Computed values

r2SCAN+rVV10 gives cubic HPPtSr (space group P213, #198) a unit-cell volume of 271.0 Å³, a number of atoms in the cell of 16 and a volume per atom of 16.94 Å³. rev-vdW-DF2 gives cubic C4Ta3V (space group Pm-3m, #221) a unit-cell volume of 85.57 Å³, a number of atoms in the cell of 8 and a volume per atom of 10.70 Å³. r2SCAN gives monoclinic MoO6Y2 a unit-cell volume (72 atoms) of 918.0 Å³ and a volume per atom of 12.75 Å³. GFN1-xTB (tight binding) gives ZrSi7C8 (space group P3m1) a unit-cell volume (Z = 1) of 191.5 Å³. r2SCAN+rVV10 predicts that hexagonal BCSc (space group P63/mmc, #194) has a unit-cell volume of 53.34 Å³, a number of atoms in the cell of 6 and a volume per atom of 8.890 Å³. r2SCAN predicts that cubic CNi3Sc (space group Pm-3m, #221) has a unit-cell volume of 56.65 Å³ and a number of atoms in the cell of 5. PBE predicts that tetragonal CaO6SrTi2 (space group I-42m, #121) has a unit-cell volume of 237.0 Å³ and a number of formula units Z of 2. PET-MAD-S 1.6 (machine-learned potential) gives monoclinic AsBi2Cl3Pb2Sr2 (space group Cm, #8) a unit-cell volume of 638.7 Å³, a number of atoms in the cell of 20 and a volume per atom of 31.94 Å³. SG4 predicts that orthorhombic NiP2Si (space group Ima2, #46) has a unit-cell volume (Z = 8) of 526.6 Å³. PBEsol gives MgHgSe2 (space group P3m1) a unit-cell volume (8 atoms) of 220.2 Å³ and a volume per atom of 27.52 Å³. r2SCAN gives Zn5Cr2N7 (space group Cc) a unit-cell volume of 631.7 Å³ and a number of atoms in the cell of 56. PBEsol predicts that tetragonal Cu3Mg2W (space group P4/mmm, #123) has a unit-cell volume (Z = 1) of 85.39 Å³.